{"formula": "Cmce BaSiN2(010)/Pnma YScO3(001) heterostructure, coincidence cell 2", "xc": "r²SCAN+rVV10 with HSE06 band edges", "valence band offset of BaSiN2 with respect to YScO3 [eV]": 1.79, "conduction band offset of BaSiN2 with respect to YScO3 [eV]": -0.379}
{"formula": "F-43m ZnTe(110)/P4/nmm Ba2OTe(001) heterostructure", "xc": "r²SCAN+rVV10 with HSE06 band edges", "valence band offset of ZnTe with respect to Ba2OTe [eV]": -0.03, "conduction band offset of ZnTe with respect to Ba2OTe [eV]": -0.41}
{"formula": "F-43m AlP(100)/P4/nmm WO3(001) heterostructure", "xc": "r²SCAN+rVV10 with HSE06 band edges", "valence band offset of AlP with respect to WO3 [eV]": 1.68, "conduction band offset of AlP with respect to WO3 [eV]": 2.28}
{"formula": "P2_1/c NdSe2(10-2)/R-3m CaGa2As2(10-14) heterostructure", "xc": "r²SCAN+rVV10 with HSE06 band edges", "remark": "4f levels left out", "valence band offset of NdSe2 with respect to CaGa2As2 [eV]": -0.96, "conduction band offset of NdSe2 with respect to CaGa2As2 [eV]": -0.92}
{"formula": "R-3c Ga2O3(01-12)/C2/c Ta2O5(100) heterostructure", "xc": "r²SCAN+rVV10 with HSE06 band edges", "valence band offset of Ga2O3 with respect to Ta2O5 [eV]": -0.38, "conduction band offset of Ga2O3 with respect to Ta2O5 [eV]": -0.43}
{"formula": "P4_12_12 SiO2(001)/P4_12_12 TeO2(100) heterostructure", "xc": "r²SCAN+rVV10 with HSE06 band edges", "valence band offset of SiO2 with respect to TeO2 [eV]": -2.12, "conduction band offset of SiO2 with respect to TeO2 [eV]": 1.31}
{"formula": "I41/amd LuVO4(100) on I4/m CsAgO(110)", "xc": "r²SCAN+rVV10 with HSE06 band edges", "valence band offset of LuVO4 with respect to CsAgO [eV]": -3.22, "conduction band offset of LuVO4 with respect to CsAgO [eV]": -1.53}
{"formula": "P4_2/mnm SnO2(100)/F-43m InSb(110) heterostructure", "xc": "r²SCAN+rVV10 with HSE06 band edges", "valence band offset of SnO2 with respect to InSb [eV]": -3.10, "conduction band offset of SnO2 with respect to InSb [eV]": -0.335}
{"formula": "Fm-3m RbH(110) on Fm-3m RbCl(100), fit 2", "xc": "r²SCAN+rVV10 with HSE06 band edges", "valence band offset of RbH with respect to RbCl [eV]": 2.77, "conduction band offset of RbH with respect to RbCl [eV]": 0.376}
{"formula": "R-3m NaInS2(10-14) on Pca21 CoAsS(010)", "xc": "r²SCAN+rVV10 with HSE06 band edges", "valence band offset of NaInS2 with respect to CoAsS [eV]": -0.820, "conduction band offset of NaInS2 with respect to CoAsS [eV]": 0.200}
{"formula": "P3_121 Te(10-10)/F-43m VFeSb(100) heterostructure", "xc": "r²SCAN+rVV10 with HSE06 band edges", "valence band offset of Te with respect to VFeSb [eV]": 0.91, "conduction band offset of Te with respect to VFeSb [eV]": -0.12}
{"formula": "Cmcm CaPtO3(110)/I-42d SiO2(110) heterostructure, coincidence cell 2", "xc": "r²SCAN+rVV10 with HSE06 band edges", "valence band offset of CaPtO3 with respect to SiO2 [eV]": 2.16, "conduction band offset of CaPtO3 with respect to SiO2 [eV]": -2.55}
{"formula": "Pnma CaMnO3(010) on P21 HfZrO4(001) [ferroelectric hafnia (100)]", "xc": "r²SCAN+rVV10 with HSE06 band edges", "valence band offset of CaMnO3 with respect to HfZrO4 [eV]": 1.45, "conduction band offset of CaMnO3 with respect to HfZrO4 [eV]": -2.36}
{"formula": "F-43m InSb(100)/Pnma BiF3(010) heterostructure", "xc": "r²SCAN+rVV10 with HSE06 band edges", "valence band offset of InSb with respect to BiF3 [eV]": 4.45}
{"formula": "Pna21 LiB3O5(100) on Fd-3m La2Hf2O7(110)", "xc": "r²SCAN+rVV10 with HSE06 band edges", "valence band offset of LiB3O5 with respect to La2Hf2O7 [eV]": -1.43, "conduction band offset of LiB3O5 with respect to La2Hf2O7 [eV]": 1.09}
{"formula": "Fm-3m KF(100)/Ia-3 Lu2O3(100) heterostructure", "xc": "r²SCAN+rVV10 with HSE06 band edges", "valence band offset of KF with respect to Lu2O3 [eV]": -2.71, "conduction band offset of KF with respect to Lu2O3 [eV]": -0.0236}
{"formula": "Fm-3m Li2S(110)/I4/m CsAgO(110) heterostructure", "xc": "r²SCAN+rVV10 with HSE06 band edges", "valence band offset of Li2S with respect to CsAgO [eV]": 0.90, "conduction band offset of Li2S with respect to CsAgO [eV]": 2.49}
{"formula": "Pnma SrZrO3(010)/P3_121 Te(10-10) heterostructure", "xc": "r²SCAN+rVV10 with HSE06 band edges", "valence band offset of SrZrO3 with respect to Te [eV]": -2.35, "conduction band offset of SrZrO3 with respect to Te [eV]": 2.54}
{"formula": "P42/mnm MgF2(100) on Fm-3m CeO2(110)", "xc": "r²SCAN+rVV10 with HSE06 band edges", "valence band offset of MgF2 with respect to CeO2 [eV]": -3.65, "conduction band offset of MgF2 with respect to CeO2 [eV]": 2.50}
{"formula": "Cmcm InI(111)/Cc Cu2GeSe3(010) heterostructure", "xc": "r²SCAN+rVV10 with HSE06 band edges", "valence band offset of InI with respect to Cu2GeSe3 [eV]": 0.115, "conduction band offset of InI with respect to Cu2GeSe3 [eV]": 1.05}
{"formula": "I-42d MgSiAs2(110) on I-42d MgGeAs2(110)", "xc": "HSE06 hybrid DFT", "remark": "not checked against measurements", "valence band offset of MgSiAs2 with respect to MgGeAs2 [eV]": -0.21, "conduction band offset of MgSiAs2 with respect to MgGeAs2 [eV]": 0.02}
{"formula": "Fm-3m K2SiF6(110)/Pnma CsPbBr3(010) heterostructure", "xc": "r²SCAN+rVV10 with HSE06 band edges", "valence band offset of K2SiF6 with respect to CsPbBr3 [eV]": -4.56, "conduction band offset of K2SiF6 with respect to CsPbBr3 [eV]": 3.98}
{"formula": "F-43m InP(110) on I-42d CuAlSe2(101)", "xc": "r²SCAN+rVV10 with HSE06 band edges", "valence band offset of InP with respect to CuAlSe2 [eV]": 0.0430, "conduction band offset of InP with respect to CuAlSe2 [eV]": -0.885}
{"formula": "R-3m Tl2O(0001)/R-3c Al2O3(0001) heterostructure", "xc": "r²SCAN+rVV10 with HSE06 band edges", "valence band offset of Tl2O with respect to Al2O3 [eV]": 2.19, "conduction band offset of Tl2O with respect to Al2O3 [eV]": -5.04}
{"formula": "Fd-3m Si(110)/F-43m ZnS(110) heterostructure", "measured": "the interface of Si with ZnS: valence band offset = 0.7 eV (in size, (111) face)", "xc": "r²SCAN+rVV10", "valence band offset of Si with respect to ZnS [eV]": 1.48}
{"formula": "I4/mmm Sr2TiO4(001)/P4/nmm Bi2OS2(001) heterostructure", "xc": "r²SCAN+rVV10 with HSE06 band edges", "valence band offset of Sr2TiO4 with respect to Bi2OS2 [eV]": -1.29}
{"formula": "Fm-3m CdO(100)/Pca2_1 ZrO2(100) heterostructure", "xc": "r²SCAN+rVV10 with HSE06 band edges", "valence band offset of CdO with respect to ZrO2 [eV]": 0.92, "conduction band offset of CdO with respect to ZrO2 [eV]": -3.70}
{"formula": "P4_2/nmc Zn3P2(100)/Pnma SrZrO3(001) heterostructure, coincidence cell 3", "xc": "r²SCAN+rVV10 with HSE06 band edges", "valence band offset of Zn3P2 with respect to SrZrO3 [eV]": 3.49, "conduction band offset of Zn3P2 with respect to SrZrO3 [eV]": -0.647}
{"formula": "P6_3/mmc WS2(0001)/R-3m AgInO2(11-20) heterostructure", "xc": "r²SCAN+rVV10 with HSE06 band edges", "valence band offset of WS2 with respect to AgInO2 [eV]": 0.10, "conduction band offset of WS2 with respect to AgInO2 [eV]": -0.02}
{"formula": "Fm-3m NaCl(100)/Fm-3m LiCl(100) heterostructure", "xc": "r²SCAN+rVV10 with HSE06 band edges", "valence band offset of NaCl with respect to LiCl [eV]": 0.350, "conduction band offset of NaCl with respect to LiCl [eV]": -0.858}
{"formula": "Fm-3m KBr(100) on I4/mmm Ca4Bi2O(001), fit 2", "xc": "r²SCAN+rVV10 with HSE06 band edges", "valence band offset of KBr with respect to Ca4Bi2O [eV]": -4.70, "conduction band offset of KBr with respect to Ca4Bi2O [eV]": -0.105}
{"formula": "P63/mmc BN(0001) on C2/m Y2Si2O7(110)", "xc": "r²SCAN+rVV10 with HSE06 band edges", "valence band offset of BN with respect to Y2Si2O7 [eV]": 0.29, "conduction band offset of BN with respect to Y2Si2O7 [eV]": -0.81}